crystal & symmetry & functional & result \\
\hline
SnMg3BaN4 & Cm & PET-OMat-S (machine-learned potential) & conventional cell volume (18 atoms) 272.2 Å³ \\
Tl3Ca & Pm-3m & DFT-LDA & unit cell volume (4 atoms) 102.2 Å³ \\
Au3PtTh2 & P-6m2 & DFT (PBEsol) & conventional cell volume 130.1 Å³; number of atoms in the cell 6 \\
Al3IrCo2 & P4/mmm & DFT (r2SCAN) & unit cell volume 72.66 Å³; number of atoms in the cell 6 \\
Cr2MoNbC2 & P4mm & DFT (PBEsol) & volume of the unit cell (6 atoms) 66.06 Å³; volume per atom 11.01 Å³ \\
ScKSiO4 & P63 & DFT (PBEsol) & conventional cell volume 235.0 Å³; number of atoms in the cell 14 \\
TaZr4C5 & I4/mmm & DFT (r2SCAN) & conventional cell volume 252.6 Å³; number of atoms in the cell 20 \\
ordered CdS0.25Se0.5Te0.25 & P4/mmm & OFR2 & unit-cell volume (8 atoms) 184.7 Å³; volume per atom 23.08 Å³ \\